Calculated properties

crystal & space group & theory & remark & result \\
\hline
monoclinic PSBr7 & C2/m, monoclinic & r2SCAN+D4 & - & volume of the unit cell (Z = 4) 1392 Å³ \\
tetragonal Zr4Si7 & P-4m2, tetragonal & r²SCAN & - & unit-cell volume 372.2 Å³; number of atoms in the cell 22; volume per atom 16.92 Å³ \\
tetragonal PdRu9Fe2 & P4/mmm, tetragonal & r²SCAN & doubtful & volume of the unit cell (12 atoms) 161.7 Å³; volume per atom 13.48 Å³ \\
Li2SeI6 & R-3 & r2SCAN+D3(BJ) & - & cell volume (hexagonal axes) 892.8 Å³; number of atoms in the cell 27 \\
Pb2S3 & C2/m & r2SCAN+rVV10+SOC & - & volume of the unit cell (10 atoms) 266.6 Å³ \\
cubic Ru3Pa & Pm-3m, cubic & r²SCAN & - & volume of the unit cell 64.72 Å³; number of atoms in the cell 4 \\
rhombohedral Ti3O & R-3c, rhombohedral & LDA & - & unit cell volume (hexagonal axes) 309.4 Å³; number of atoms in the cell 24 \\
rhombohedral Cr4K3F12 & R-3, rhombohedral & r2SCAN+U+rVV10 & - & unit cell volume (hexagonal axes) 808.8 Å³; number of formula units Z 3 \\
cubic IrRbCs2O6 & Fm-3m, cubic & r²SCAN & - & conventional cell volume 771.6 Å³; number of atoms in the cell 40 \\
monoclinic Co6Mn3CrNb2 & C2/m, monoclinic & r²SCAN & - & cell volume (24 atoms) 305.9 Å³; volume per atom 12.75 Å³ \\
hexagonal ordered LaTe0.5S0.5 & P63/mmc, hexagonal & LAK & - & cell volume V (8 atoms) 249.7 Å³ \\
monoclinic V7Li2Si4S16 & Pm, monoclinic & r2SCAN+rVV10 & - & volume of the unit cell (29 atoms) 518.8 Å³ \\
rhombohedral BiNaSeTe & R3m, rhombohedral & PET-MAD-S 1.6 (machine-learned potential) & - & unit cell volume (hexagonal axes, 12 atoms) 360.4 Å³ \\
Pb3HgTe4 & P4/mmm & mBEEF & - & unit cell volume 261.8 Å³; number of atoms in the cell 8 \\
trigonal Al2GaAsSb2 & P3m1, trigonal & PBE & - & unit cell volume 167.1 Å³; number of formula units Z 1 \\
orthorhombic NiV2Si2 & Immm, orthorhombic & PBEsol & - & volume of the conventional unit cell 123.8 Å³; number of formula units Z 2; volume per atom 12.38 Å³ \\
orthorhombic OsCaSi2 & Cmcm, orthorhombic & r²SCAN & - & unit-cell volume (16 atoms) 297.8 Å³; volume per atom 18.61 Å³ \\
tetragonal BiCuCs2Br6 & P4/mmm, tetragonal & PET-OMAD-S (machine-learned potential) & - & cell volume (Z = 1) 337.2 Å³ \\
orthorhombic WSi3C4 & Fmm2, orthorhombic & PBEsol & - & volume of the conventional unit cell 357.2 Å³; number of formula units Z 4; volume per atom 11.16 Å³ \\
trigonal ordered LiSe0.75S0.25 & P3m1, trigonal & r²SCAN & - & volume of the conventional unit cell 148.5 Å³; number of atoms in the cell 8; volume per atom 18.56 Å³ \\
Cs2AgAsBr6 & Fm-3m & PBE & - & volume of the conventional unit cell 1369 Å³; number of formula units Z 4 \\
rhombohedral RhKS2 & R-3m, rhombohedral & LDA & - & unit cell volume (hexagonal axes, Z = 3) 272.3 Å³ \\
triclinic Mg2Gd2O5 & P-1, triclinic & r²SCAN & - & unit cell volume (Z = 8) 925.9 Å³; volume per atom 12.86 Å³ \\
hexagonal Ru7Co & P-6m2, hexagonal & r²SCAN & - & conventional cell volume 105.4 Å³; number of atoms in the cell 8 \\
zinc-blende scandium nitride & - & r²SCAN & - & volume of the conventional unit cell (Z = 4) 115.6 Å³ \\
tetragonal W2SO5 & P4mm, tetragonal & PBE0 & - & volume of the conventional unit cell 152.9 Å³; number of atoms in the cell 8; volume per atom 19.11 Å³ \\
GaInNAs & Pmn21 & WC & - & unit cell volume 152.1 Å³; number of atoms in the cell 8 \\
hexagonal Ga2Ca & P6/mmm, hexagonal & PBEsol & - & volume of the unit cell (3 atoms) 63.90 Å³; volume per atom 21.30 Å³ \\
chalcopyrite silver gallium telluride & - & r²SCAN & - & unit cell volume 490.4 Å³; number of formula units Z 4 \\
half-Heusler PbAuY & - & PET-MAD-S 1.6 (machine-learned potential) & - & unit cell volume (12 atoms) 314.5 Å³ \\
double perovskite InNaRb2F6 & - & r2SCAN+D3(BJ) & - & conventional cell volume 631.9 Å³; number of formula units Z 4; volume per atom 15.80 Å³ \\
Li3Ti2O5 & Cm & r2SCAN+U & - & cell volume V (40 atoms) 355.6 Å³ \\